When hexagonal WS₃ [P6/mmm, hexagonal] is calculated with SCAN, the DOS within ~0.4 eV of E_F is 0.497 states/eV per atom.
When Zr2Mn2InGa [Cmcm] is calculated with r²SCAN, the largest site-resolved magnetic moment is 3.57 μ_B, the saturation magnetization is 0.00 T, the absolute value of the spin polarization at E_F is 0.0 % and the lowest energy among non-FM spin configurations, referenced to FM is -35 meV per magnetic atom.
We ran an optimally tuned hybrid with spin-orbit coupling on rhombohedral CuCa₂O₂Cl [R3̄m, rhombohedral] and found that its calculated VBM–CBM gap is 5.09 eV.
We ran GGA-PBE on tetragonal AlCuTa₂ [P4/mmm, tetragonal] and found that its mean atomic volume is 16.0 Å³/atom.
We ran r²SCAN on tetragonal Ti₃HfN₄ [P4/mmm, tetragonal] and found that its mean atomic volume is 10.1 Å³/atom.
When tetragonal SnZrCa₂O₆ [P4/mmm, tetragonal] is calculated with SCAN, the electron band mass is 0.33 m₀.
We ran r²SCAN on orthorhombic InBiTl₂S₄ [Imma, orthorhombic] and found that its formation energy from the elements is -0.55 eV per atom.
When zinc-blende CoO [F4̄3m, cubic] (transition: Néel) is calculated with r2SCAN fit to orders, mean field, the mean-field T_N from exchange constants fitted to magnetic orderings is 245 K.
When hexagonal Li₃As [P6₃/mmc, hexagonal] (uniaxially strained by +2% along [0001]) is calculated with GGA-PBEsol, the ⟨ε_⊥⟩ is -0.064 %.
When trigonal ZnMgO₂ [P3m1, trigonal] is calculated with DFT-LDA, the mean atomic volume is 11.6 Å³/atom.
When tetragonal MnThAsN [P4/nmm, tetragonal] is calculated with r2SCAN+rVV10, the calculated minimum direct band gap is 1.05 eV.
We ran r2SCAN+rVV10 on TlInSi2Se6 [Fdd2] and found that its mass density is 5.09 g/cm³, its E_hull (compound itself excluded from the hull) is 7 meV per atom and its E_coh is 3.66 eV per atom.
When monoclinic Nb₂I₃Br₅ [Cm, monoclinic] is calculated with r2SCAN+rVV10, the mean atomic volume is 31.9 Å³/atom.
When Hf3ScN4 [Pm-3m] is calculated with GGA-PBEsol, the mean atomic volume is 11.2 Å³/atom.
We ran PET-OMat-S (machine-learned potential) on cubic Ti₂SrBaO₆ [Fm3̄m, cubic] ((001) in-plane biaxial strain of +1.5%) and found that its energy relative to the unstrained structure is 5.443 meV per atom and its average in-plane normal stress (+ tensile, − compressive) is 4.456 GPa.
When Cs2PdBr6 [I4/mmm] is calculated with optB86b-vdW, the calculated VBM–CBM gap is 0.51 eV. Experiment gives Cs2PdBr6 (vacancy-ordered perovskite, Fm-3m) a band gap of 1.6 eV (direct).
When tetragonal Ga₃SrSi [I4mm, tetragonal] (wavelength: 800, thickness: 10) is calculated with PBE, for the best-conducting or the mean polarisation, the lowest plasmon energy (best-conducting or mean polarization) is 12.61 eV.
We ran r2SCAN+rVV10 on rhombohedral NaN₃ and found that its electron band mass is 1.46 m₀.
When α-CaF₂ (2 GPa) is calculated with GGA-PBEsol, the electron band mass is 0.57 m₀.
We ran GGA-PBEsol on tetragonal CuRhRuTa [P4mm, tetragonal] and found that its DOS within ~0.2 eV of E_F is 0.436 states/eV per atom, its ⟨v_F⟩ is 3.837 10⁵ m/s, its Hill-averaged shear modulus G_H is 98.89 GPa, its E_VRH is 262.6 GPa, its single-crystal elastic constant C11 is 341.3 GPa and its single-crystal elastic constant C12 is 245.5 GPa.
We ran SevenNet-0+D3(BJ) (machine-learned potential) on rock-salt NaCl ((001) in-plane biaxial strain of +0.75%) and found that its minimum optical phonon frequency ω_min at the Γ point (imaginary modes negative) is 161.4 cm⁻¹.
When orthorhombic TaZrSi [Ima2, orthorhombic] is calculated with r²SCAN, the DOS within ~0.2 eV of E_F is 0.512 states/eV per atom.
We ran Quantum ESPRESSO (PBE) on 20 µm of 2H-BAs, doped to 3.7e15 cm⁻³ and found that its breakdown voltage is 369 V, its E_crit is 0.723 MV/cm, its field for an electron ionization rate of 10⁴ cm⁻¹ is 1.00 MV/cm and its electron drift speed at breakdown is 0.919 10⁷ cm/s.
We ran EAM (force field) on tetragonal AlCuPt₂ [P4/mmm, tetragonal] (remark: doubtful: it relaxed to a cell whose proportions differ from the given one's by over 8%) and found that its minimum optical phonon frequency ω_min at the Γ point (imaginary modes negative) is 103.2 cm⁻¹.